r2SCAN run on RuZr₃ [P4/mmm, No. 123] finished: ΔE_hull = 43 meV/atom, cohesion energy = 6.16 eV per atom, electronic density of states at the Fermi level N(E_F) = 0.87 per eV per atom, bare electronic specific heat coefficient γ = 8.16 mJ/(mol K²), calculated density = 7.73 g/cm³
r2SCAN run on Sc6CoBi2 [P-62m] finished: ΔE_hull = 8 meV/atom, cohesion energy = 4.22 eV per atom, electronic density of states at the Fermi level N(E_F) = 0.60 per eV per atom, bare electronic specific heat coefficient γ = 12.69 mJ/(mol K²), calculated density = 6.04 g/cm³, energy of formation including the spin-orbit interaction = -0.482 eV per atom
r2SCAN+rVV10 run on Pd5BiSe2 [I4/mmm] finished: ΔE_hull = 49 meV/atom, cohesion energy = 4.04 eV per atom, electronic density of states at the Fermi level N(E_F) = 0.48 per eV per atom, bare electronic specific heat coefficient γ = 8.96 mJ/(mol K²), calculated density = 9.88 g/cm³, energy of formation including the spin-orbit interaction = -0.240 eV per atom
r2SCAN run on Au₆Cu₅Ge [Cmmm, No. 65] finished: ΔE_hull = 56 meV/atom, cohesion energy = 3.65 eV per atom, electronic density of states at the Fermi level N(E_F) = 0.31 per eV per atom, bare electronic specific heat coefficient γ = 8.8 mJ/(mol K²), calculated density = 14.51 g/cm³, energy of formation including the spin-orbit interaction = -0.001 eV per atom
r2SCAN run on Co₃Ta [I4/mmm, No. 139] finished: ΔE_hull = 55 meV/atom, cohesion energy = 5.58 eV per atom, electronic density of states at the Fermi level N(E_F) = 0.45 per eV per atom, bare electronic specific heat coefficient γ = 4.24 mJ/(mol K²), calculated density = 12.25 g/cm³, energy of formation including the spin-orbit interaction = -0.054 eV per atom [experiment: Co3Ta (α, Cu3Au type, Pm-3m): density 12.25 g/cm³ (X-ray density, metastable phase, X-ray diffraction)]
r2SCAN run on Pt₁₂CrV₃ [P4/mmm, No. 123] finished: ΔE_hull = 0.0 meV/atom, cohesion energy = 5.84 eV per atom, electronic density of states at the Fermi level N(E_F) = 0.96 per eV per atom, bare electronic specific heat coefficient γ = 36.3 mJ/(mol K²), calculated density = 17.86 g/cm³, energy of formation including the spin-orbit interaction = -0.472 eV per atom
r2SCAN run on Ru₃MnTa₂ [P4/mmm, No. 123] finished: ΔE_hull = 0.0 meV/atom, cohesion energy = 6.77 eV per atom, electronic density of states at the Fermi level N(E_F) = 0.31 per eV per atom, bare electronic specific heat coefficient γ = 4.32 mJ/(mol K²), calculated density = 13.05 g/cm³, energy of formation including the spin-orbit interaction = -0.435 eV per atom
r2SCAN run on Ba3SrAg [Cm] finished: ΔE_hull = 16 meV/atom, cohesion energy = 2.26 eV per atom, electronic density of states at the Fermi level N(E_F) = 0.72 per eV per atom, bare electronic specific heat coefficient γ = 8.50 mJ/(mol K²), calculated density = 3.95 g/cm³
r2SCAN run on Ga₄Zn₂Ca₃ [C2/m, No. 12] finished: ΔE_hull = 17 meV/atom, cohesion energy = 2.79 eV per atom, electronic density of states at the Fermi level N(E_F) = 0.32 per eV per atom, bare electronic specific heat coefficient γ = 6.84 mJ/(mol K²), calculated density = 4.56 g/cm³
r2SCAN+rVV10 run on UMnBa₂Te₆ [I4/m, No. 87] finished: ΔE_hull = 108 meV/atom, cohesion energy = 4.08 eV per atom, electronic density of states at the Fermi level N(E_F) = 0.21 per eV per atom, bare electronic specific heat coefficient γ = 5.0 mJ/(mol K²), calculated density = 6.36 g/cm³, energy of formation including the spin-orbit interaction = -1.195 eV per atom
r2SCAN+rVV10 run on Sr2PdSb3 [Pmm2] finished: ΔE_hull = 120 meV/atom, cohesion energy = 3.61 eV per atom, electronic density of states at the Fermi level N(E_F) = 0.32 per eV per atom, bare electronic specific heat coefficient γ = 4.50 mJ/(mol K²), calculated density = 5.96 g/cm³, energy of formation including the spin-orbit interaction = -0.823 eV per atom
r2SCAN run on In₈AuSr₂ [P4/mmm, No. 123] finished: ΔE_hull = 82 meV/atom, cohesion energy = 2.75 eV per atom, electronic density of states at the Fermi level N(E_F) = 0.48 per eV per atom, bare electronic specific heat coefficient γ = 12.4 mJ/(mol K²), calculated density = 7.28 g/cm³, energy of formation including the spin-orbit interaction = -0.373 eV per atom
r2SCAN run on Zn₅Co₅Y₂ [Pmmm, No. 47] finished: ΔE_hull = 74 meV/atom, cohesion energy = 3.44 eV per atom, electronic density of states at the Fermi level N(E_F) = 0.51 per eV per atom, bare electronic specific heat coefficient γ = 14.5 mJ/(mol K²), calculated density = 7.37 g/cm³
r2SCAN+U run on MnTeO2 [R-3m] finished: ΔE_hull = 190 meV/atom, electronic density of states at the Fermi level N(E_F) = 0.28 per eV per atom, bare electronic specific heat coefficient γ = 2.64 mJ/(mol K²), calculated density = 6.13 g/cm³, energy of formation including the spin-orbit interaction = -1.316 eV per atom
r2SCAN+rVV10 run on Sn₃MnSe₄ [Cmmm, No. 65] finished: ΔE_hull = 79 meV/atom, cohesion energy = 3.60 eV per atom, electronic density of states at the Fermi level N(E_F) = 0.004 per eV per atom, bare electronic specific heat coefficient γ = 0.08 mJ/(mol K²), calculated density = 6.02 g/cm³, energy of formation including the spin-orbit interaction = -0.504 eV per atom
r2SCAN run on FeCo8Ir2 [C2/m] finished: ΔE_hull = 64 meV/atom, cohesion energy = 5.14 eV per atom, electronic density of states at the Fermi level N(E_F) = 0.75 per eV per atom, bare electronic specific heat coefficient γ = 19.6 mJ/(mol K²), calculated density = 11.72 g/cm³, energy of formation including the spin-orbit interaction = 0.018 eV per atom